Simulation summary

| Crystal | Space group | Case | Theory | Result |
|---|---|---|---|---|
| monoclinic Ca2La3Rh2 | C2/m | - | r²SCAN | permittivity at 633 nm (ε1) -3.7; permittivity at 633 nm (ε2) 14 |
| zinc-blende ZnSe | F-43m | +1% uniaxial strain along [110], other dimensions held | SCAN | energy relative to the unstrained cell 0.327 meV/atom; uniaxial stress, positive in tension 1.124 GPa |
| Ag3SeF | P21/c | - | HSE06 | calculated band gap 0.7 eV |
| orthorhombic Cs4Mg2PbSn | Amm2 | - | r²SCAN | energy of formation -0.2 eV per atom |
| monoclinic KLiCd3O4 | Cm | - | r²SCAN | field gradient Vzz (K) 2.73 ×10²¹ V/m²; field gradient's asymmetry (K) 0.24; quadrupole coupling size (K) 3.99 MHz; highest NQR line (K) 2.01 MHz; field gradient Vzz (Li) -0.115 ×10²¹ V/m²; field gradient's asymmetry (Li) 0.73 |
| monoclinic C18H32CdN6O8 | C2 | Cl on the O site (ClO), Wyckoff site 4c, atomic coordinates 0.07, 0.29, 0.31 | r²SCAN+rVV10 with HSE06 band edges | zero phonon line (electron capture at charge +1) 3.22 eV; relaxation energy (electron capture at charge +1) 1.25 eV; mean phonon energy (electron capture at charge +1) 111 meV; classical barrier to nonradiative capture (electron capture at charge +1) 0.78 eV; emission peak if radiative (electron capture at charge +1) 1.97 eV; emission width at 300 K (electron capture at charge +1) 0.89 eV |
| orthorhombic TiFe14Ga | Cmmm | - | r²SCAN+DMFT at 600 K with a fixed double counting | magnetic ions' share of the states at the poorer edge of the gap by DMFT, taken as 0 if there is no gap or a wide band sets it 0.00 %; mean lasting moment of the Fe atoms by DMFT 1.55 μB |
| hexagonal SrNi2Si | P63/mmc | - | r²SCAN | resistivity times mean free path along worst axis 107 ×10⁻¹⁶ Ω m² |
| orthorhombic ZnSnP14 | Pnma | S on the P site (SP), 8d: 0.14, 0.05, 0.12 | r²SCAN with HSE06 band edges | zero phonon line (hole capture at charge 0) 1.35 eV; relaxation energy (hole capture at charge 0) 0.62 eV; mean phonon energy (hole capture at charge 0) 17 meV; lower bound on the Huang Rhys factor (hole capture at charge 0) 37.6; classical barrier to nonradiative capture (hole capture at charge 0) 0.21 eV; emission peak if radiative (hole capture at charge 0) 0.72 eV |
| monoclinic C8H16Cl2O2Pt | C2/c | - | r²SCAN+rVV10 | mean electron mass 15.00 electron masses |
| monoclinic Nb2NiS6 | C2/m | - | r²SCAN+rVV10 | shear modulus 26.7 GPa; Young's modulus 67.1 GPa; Poisson ratio 0.26; density 4.25 g/cm³; hydrostatic bulk modulus 33.4 GPa; universal anisotropy index 4.7 |
| Cs11RbO3 | Pmn21 | - | r²SCAN+rVV10 | cohesive energy 1.94 eV/atom; density 2.55 g/cm³ |
| monoclinic Ca2LaInSeS3 | Pm | - | r²SCAN0 | energy of mixing from Ca2LaInSe4 and Ca2LaInS4 in the P2/m structure 0.877 meV/atom |
| B2 YZn | Pm-3m | (111) surface, outermost layer Y, subsurface Zn | r²SCAN | work function 2.5 eV |
| monoclinic Ba2SiSe3S | P21/m | - | r²SCAN+rVV10 | elastic constant (C46) -2.2 GPa |
| tetragonal LaTa2Ge2 | I4/mmm | (100) biaxial strain, ε = +0.75% | r²SCAN | density of states within about 0.2 eV of the Fermi level 0.299 states/eV per atom; energy relative to the unstrained cell 1.035 meV/atom; mean in-plane stress, positive in tension 1.039 GPa |